crystal, symmetry, theory, calculated Eg [eV]
Rb2AsGeH, P21/m, evGW0@PBEsol, 1.1